MgBa4Si2N6 (Fddd, No. 70), at T = 300 K by r²SCAN → median free path (heat carriers) 6.5 nm, median speed (heat carriers) 2.6 km/s, median lifetime (heat carriers) 3.4 ps